{"formula": "Co3Al2Si3O12", "sg": "Ia-3d", "xc": "BEEF-vdW", "unit-cell volume (Z = 8) [Å³]": 1558}
{"formula": "TiNi5", "sg": "P63/mmc", "xc": "r2SCAN+rVV10", "unit-cell volume [Å³]": 272.1, "number of formula units Z": 4}
{"formula": "ZrTaC2", "sg": "P4/mmm", "xc": "MACE-MPA-0 (machine-learned potential)", "unit-cell volume (4 atoms) [Å³]": 48.20, "volume per atom [Å³]": 12.05}
{"formula": "Na2In2SiS6", "sg": "Cc", "xc": "AM05", "unit-cell volume [Å³]": 1130, "number of formula units Z": 4, "volume per atom [Å³]": 25.68}